DFT results

Q: What does PET-OMAD-S (machine-learned potential) give for Al5N3PSb in R3m?
A: The minimum optical phonon frequency ω_min at the Γ point (imaginary modes negative) is -31.69 cm^-1.

Task: estimate the SevenNet-l3i5 (machine-learned potential) result for InAl4N2P3 in R3m, No. 160 (+3% (10-10) biaxial strain, out-of-plane dimension fixed).
Answer: minimum optical phonon frequency ω_min at the Γ point (imaginary modes negative) -111.7 cm^-1

Task: estimate the DFT-r2SCAN result for BaMgCd in P-6m2, No. 187.
Answer: minimum optical phonon frequency ω_min at the Γ point (imaginary modes negative) 77.04 cm^-1

Task: estimate the MACE-MPA-0 (machine-learned potential) result for Lu2Cu2S2TeSe in Cm.
Answer: minimum optical phonon frequency ω_min at the Γ point (imaginary modes negative) 56.32 cm^-1

Task: estimate the DFT-PBEsol result for La6GeSe5 in C2/m, No. 12.
Answer: minimum optical phonon frequency ω_min at the Γ point (imaginary modes negative) 73.29 cm^-1

Q: What does DFT-PBEsol give for zirconium molybdate in Pmn21, No. 31 (+1.6% (001) biaxial strain, out-of-plane dimension fixed)?
A: The minimum optical phonon frequency ω_min at the Γ point (imaginary modes negative) is 38.63 cm^-1, the orientationally averaged electronic relative permittivity εr,∞ is 3.661 and the direction-averaged n(0) is 1.913.

Q: What does PET-OMAD-S (machine-learned potential) give for tungsten triselenide in Pm-3m, No. 221?
A: The minimum optical phonon frequency ω_min at the Γ point (imaginary modes negative) is -33.94 cm^-1.

Q: What does DFT-HSE06 give for La2ZnGe in Fm-3m?
A: The minimum optical phonon frequency ω_min at the Γ point (imaginary modes negative) is 110.3 cm^-1.